Simulation summary

## rhombohedral Ca4GeSi (space group No. 166)
r2SCAN results
elastic constant C11: 72.9 GPa
elastic constant C12: 18.9 GPa
elastic constant C13: 23.9 GPa
elastic constant C33: 67.7 GPa
elastic constant C44: 32.0 GPa
elastic constant C14: 7.1 GPa

## trigonal BaCaAu2Zn2 (space group No. 164)
r2SCAN results
elastic constant C11: 84.4 GPa
elastic constant C12: 57.8 GPa
elastic constant C13: 39.7 GPa
elastic constant C33: 47.7 GPa
elastic constant C44: 11.6 GPa
elastic constant C14: 1.2 GPa

## orthorhombic WMoNiRu (space group No. 47)
r2SCAN results
elastic constant C11: 380 GPa
elastic constant C12: 285 GPa
elastic constant C13: 222 GPa
elastic constant C22: 378 GPa
elastic constant C23: 207 GPa
elastic constant C33: 446 GPa

## tetragonal SrGaBi2 (space group No. 123)
r²SCAN+rVV10 results
elastic constant C11: 63.5 GPa
elastic constant C12: 38.2 GPa
elastic constant C13: 29.3 GPa
elastic constant C33: 67.7 GPa
elastic constant C44: 23.3 GPa
elastic constant C66: 23.8 GPa

## monoclinic C12H20N2O2 (space group No. 15)
r²SCAN+rVV10 results
elastic constant C44: 4.8 GPa
elastic constant C55: 8.9 GPa
elastic constant C66: 5.1 GPa
elastic constant C15: -1.0 GPa
elastic constant C25: 0.5 GPa
elastic constant C35: 2.1 GPa

## orthorhombic Zr2TaNbGe2 (space group No. 71)
r2SCAN results
elastic constant C11: 209 GPa
elastic constant C12: 166 GPa
elastic constant C13: 80.5 GPa
elastic constant C22: 206 GPa
elastic constant C23: 86.6 GPa
elastic constant C33: 311 GPa

## monoclinic Yb2Cr2C3 (space group No. 12)
r2SCAN results
elastic constant C44: 31.7 GPa
elastic constant C55: 74.3 GPa
elastic constant C66: 82.5 GPa
elastic constant C15: -18.7 GPa
elastic constant C25: 21.0 GPa
elastic constant C35: 19.3 GPa

## triclinic Ag6Mo10O33 (space group No. 2)
r2SCAN results
elastic constant C24: -3.0 GPa
elastic constant C25: -0.2 GPa
elastic constant C26: -2.2 GPa
elastic constant C34: 0.7 GPa
elastic constant C35: -2.3 GPa
elastic constant C36: 4.9 GPa

## orthorhombic SrCoAl4 (space group No. 51)
r2SCAN results
elastic constant C11: 135 GPa
elastic constant C12: 59.4 GPa
elastic constant C13: 22.9 GPa
elastic constant C22: 142 GPa
elastic constant C23: 39.3 GPa
elastic constant C33: 83.1 GPa

## tetragonal Ti5Mn4Ga (space group No. 123)
r2SCAN results
elastic constant C11: 208 GPa
elastic constant C12: 46.2 GPa
elastic constant C13: 60.2 GPa
elastic constant C33: 194 GPa
elastic constant C44: 52.7 GPa
elastic constant C66: 60.1 GPa

## monoclinic Y4AlGe4 (space group No. 12)
r2SCAN results
elastic constant C44: 73.4 GPa
elastic constant C55: 35.1 GPa
elastic constant C66: 59.5 GPa
elastic constant C15: -0.7 GPa
elastic constant C25: -1.7 GPa
elastic constant C35: 19.0 GPa

## trigonal Pd2Cu7 (space group No. 162)
r2SCAN results
elastic constant C11: 258 GPa
elastic constant C12: 132 GPa
elastic constant C13: 111 GPa
elastic constant C33: 281 GPa
elastic constant C44: 50.3 GPa
elastic constant C15: 27.1 GPa

## monoclinic Ba2BiNbO6 (space group No. 12)
r2SCAN results
elastic constant C46: -1.9 GPa

## orthorhombic lead uranate (PbUO4) (space group No. 57)
r2SCAN results
elastic constant C11: 99.4 GPa
elastic constant C12: 62.2 GPa
elastic constant C13: 50.7 GPa
elastic constant C22: 195 GPa
elastic constant C23: 54.2 GPa
elastic constant C33: 178 GPa

## orthorhombic BaAg2VS4 (space group No. 23)
r2SCAN results
elastic constant C44: 12.5 GPa
elastic constant C55: 12.9 GPa
elastic constant C66: 20.3 GPa

## W3O7F (space group Cmmm)
r²SCAN+U results
elastic constant C44: 65.2 GPa
elastic constant C55: 68.1 GPa
elastic constant C66: 143 GPa

## Tl2BaP4O12 (space group I-4)
r2SCAN results
elastic constant C11: 48.5 GPa
elastic constant C12: 8.8 GPa
elastic constant C13: 18.2 GPa
elastic constant C33: 48.7 GPa
elastic constant C44: 7.0 GPa
elastic constant C66: 16.2 GPa

## orthorhombic Cu2Cr3HfS8 (space group No. 53)
r2SCAN results
elastic constant C44: 42.4 GPa
elastic constant C55: 44.0 GPa
elastic constant C66: 35.6 GPa

## monoclinic La2InGaO6 (space group No. 14)
r2SCAN results
elastic constant C11: 278 GPa
elastic constant C12: 130 GPa
elastic constant C13: 131 GPa
elastic constant C22: 234 GPa
elastic constant C23: 119 GPa
elastic constant C33: 255 GPa

## monoclinic Nb2PdSe2S4 (space group No. 12)
r²SCAN+rVV10 results
elastic constant C46: -2.6 GPa

## SrCaRhZn (space group R3m)
r²SCAN+rVV10 results
elastic constant C11: 73.0 GPa
elastic constant C12: 41.9 GPa
elastic constant C13: 13.5 GPa
elastic constant C33: 29.4 GPa
elastic constant C44: 7.1 GPa
elastic constant C14: 2.4 GPa

## monoclinic Mg6MnGa2 (space group No. 8)
r2SCAN results
elastic constant C46: 5.6 GPa

## triclinic CH7F5N6O2S (space group No. 2)
r²SCAN+rVV10 results
elastic constant C44: 7.1 GPa
elastic constant C55: 12.0 GPa
elastic constant C66: 9.5 GPa
elastic constant C14: -2.3 GPa
elastic constant C15: -2.1 GPa
elastic constant C16: 2.3 GPa

## triclinic C20H24CuN2O4 (space group No. 2)
r²SCAN+rVV10 results
elastic constant C24: 4.6 GPa
elastic constant C25: 1.5 GPa
elastic constant C26: 10.6 GPa
elastic constant C34: 6.7 GPa
elastic constant C35: -10.3 GPa
elastic constant C36: -8.1 GPa

## rhombohedral MgMn2F6 (space group No. 148)
r²SCAN+U results
elastic constant C11: 39.9 GPa
elastic constant C12: 20.6 GPa
elastic constant C13: -3.4 GPa
elastic constant C33: 59.8 GPa
elastic constant C44: 18.3 GPa
elastic constant C14: 5.0 GPa

## BaSrCuAl (space group R3m)
r²SCAN+rVV10 results
elastic constant C11: 24.8 GPa
elastic constant C12: 16.1 GPa
elastic constant C13: 7.7 GPa
elastic constant C33: 26.6 GPa
elastic constant C44: 3.7 GPa
elastic constant C14: 2.2 GPa

## Sm2SiO4Te (space group Pbcm)
r2SCAN results
elastic constant C44: 57.0 GPa
elastic constant C55: 54.2 GPa
elastic constant C66: 60.0 GPa

## orthorhombic Co2Pd (space group No. 62)
r2SCAN results
elastic constant C11: 274 GPa
elastic constant C12: 139 GPa
elastic constant C13: 158 GPa
elastic constant C22: 331 GPa
elastic constant C23: 110 GPa
elastic constant C33: 313 GPa

## tetragonal La2MnRh3As4 (space group No. 115)
r2SCAN results
elastic constant C11: 174 GPa
elastic constant C12: 86.2 GPa
elastic constant C13: 101 GPa
elastic constant C33: 167 GPa
elastic constant C44: 51.8 GPa
elastic constant C66: 34.8 GPa

## tetragonal Ta4NiGe (space group No. 97)
r2SCAN results
elastic constant C11: 369 GPa
elastic constant C12: 170 GPa
elastic constant C13: 137 GPa
elastic constant C33: 413 GPa
elastic constant C44: 125 GPa
elastic constant C66: 135 GPa

## monoclinic Ba2PdSb2 (space group No. 12)
r²SCAN+rVV10 results
elastic constant C44: 23.5 GPa
elastic constant C55: 24.9 GPa
elastic constant C66: 15.9 GPa
elastic constant C15: -5.5 GPa
elastic constant C25: -0.1 GPa
elastic constant C35: -5.3 GPa

## FrVOCl4 (space group C2)
r²SCAN+U+rVV10 results
elastic constant C11: 23.9 GPa
elastic constant C12: 8.0 GPa
elastic constant C13: 6.7 GPa
elastic constant C22: 15.3 GPa
elastic constant C23: 15.0 GPa
elastic constant C33: 23.8 GPa